First-principles data

* monoclinic Ti2Sr5N6 [C2/c]: r²SCAN hole mass (at 23° from [101]) 2.2 m_e, hole mass (at 8° from [10−1]) 3.0 m_e, hole mass (along b) 3.1 m_e
* monoclinic HfScBiSrO6 [Pc], temperature: 300: Boltzmann equation in PET-MAD, on a structure that the potential relaxed and DFT didn't mean lattice thermal conductivity at 300 K by the Boltzmann equation in a learned potential 1.64 W/(m K), lattice thermal conductivity in its best direction at 300 K by the Boltzmann equation in a learned potential 1.77 W/(m K), lattice thermal conductivity in its worst direction at 300 K by the Boltzmann equation in a learned potential 1.52 W/(m K), ratio of the best direction's lattice thermal conductivity to the worst's at 300 K by the Boltzmann equation in a learned potential 1.16, mean lattice thermal conductivity with one isotope of each element at 300 K by the Boltzmann equation in a learned potential 1.64 W/(m K), mean width of the phonons, as a share of their frequency, at 300 K by the Boltzmann equation in a learned potential 4.79 %